Calculated properties

Ba0.7Sr1.3CuO3 (Immm, orthorhombic), chemically disordered alloy
functional: r2SCAN
mixing energy: 16.6 meV/atom
interaction parameter: 0.219 eV per shared site
net spin moment: 0.00 μB/atom
density: 5.79 g/cm³
volume above Vegard's law: 0.3 %

Mg0.857Zn0.143V2O6 (C2/m, monoclinic), chemically disordered alloy
functional: r2SCAN
mixing energy: 0.2 meV/atom
interaction parameter: 0.014 eV per shared site
density: 3.75 g/cm³
volume above Vegard's law: -0.1 %

YCr0.5P0.5O4 (I4122, tetragonal), chemically disordered alloy
functional: r2SCAN+U
mixing energy: 3.9 meV/atom
interaction parameter: 0.094 eV per shared site
net spin moment: 0.08 μB/atom
density: 4.28 g/cm³
volume above Vegard's law: 0.1 %

Zr0.938Ru0.062O2 (P21/c, monoclinic), chemically disordered alloy
functional: r2SCAN
mixing energy: 26.3 meV/atom
interaction parameter: 1.348 eV per shared site
net spin moment: 0.04 μB/atom
density: 5.83 g/cm³
volume above Vegard's law: 0.5 %

HgS0.238Te0.762 (P3221), random alloy
functional: r2SCAN+rVV10
mixing energy: 19.9 meV/atom
interaction parameter: 0.220 eV per shared site
density: 8.62 g/cm³
volume above Vegard's law: 1.3 %

Ti0.733Ta0.267C (Fm-3m, cubic), chemically disordered alloy
functional: r2SCAN
mixing energy: -54.3 meV/atom
interaction parameter: -0.555 eV per shared site
density: 7.60 g/cm³
volume above Vegard's law: 0.3 %

Ba2YRu0.25Ir0.75O6 (Fm-3m, cubic), chemically disordered alloy
functional: r2SCAN
mixing energy: 1.7 meV/atom
interaction parameter: 0.091 eV per shared site
density: 7.16 g/cm³
volume above Vegard's law: 0.1 %

Mo0.476Nb0.524Si2 (P6222, hexagonal), chemically disordered alloy
functional: r2SCAN
mixing energy: 9.5 meV/atom
interaction parameter: 0.114 eV per shared site
net spin moment: 0.00 μB/atom
density: 5.98 g/cm³
volume above Vegard's law: -0.1 %

ZrTe1.5S1.5 (P21/m, monoclinic), chemically disordered alloy
functional: r2SCAN+rVV10
mixing energy: 60.4 meV/atom
interaction parameter: 0.322 eV per shared site
density: 5.24 g/cm³
volume above Vegard's law: 4.9 %

Ni2Si0.75Fe0.25O4 (Fd-3m, cubic), chemically disordered alloy
functional: r2SCAN+U
mixing energy: 4.5 meV/atom
interaction parameter: 0.167 eV per shared site
net spin moment: 0.36 μB/atom
density: 5.38 g/cm³
volume above Vegard's law: 0.2 %

Y0.75La1.25O3 (Ia-3), random alloy
functional: r2SCAN
mixing energy: 22.9 meV/atom
interaction parameter: 0.244 eV per shared site
density: 5.62 g/cm³
volume above Vegard's law: 0.0 %

SrIn1.25Y0.75O4 (Pnma, orthorhombic), chemically disordered alloy
functional: r2SCAN
mixing energy: 16.2 meV/atom
interaction parameter: 0.242 eV per shared site
density: 6.22 g/cm³
volume above Vegard's law: 0.2 %

Sr0.5Ba0.5WO4 (I41/a, tetragonal), chemically disordered alloy
functional: r2SCAN
mixing energy: 7.0 meV/atom
interaction parameter: 0.169 eV per shared site
density: 6.34 g/cm³
volume above Vegard's law: 0.1 %

Sr2Co0.75Ca0.25WO6 (P-1), random alloy
functional: r2SCAN+U
mixing energy: 5.6 meV/atom
interaction parameter: 0.298 eV per shared site
density: 6.59 g/cm³
volume above Vegard's law: 0.0 %

Sn0.738Zr0.262O2 (P42/mnm, tetragonal), chemically disordered alloy
functional: r2SCAN
mixing energy: 14.9 meV/atom
interaction parameter: 0.232 eV per shared site
density: 6.45 g/cm³
volume above Vegard's law: 0.2 %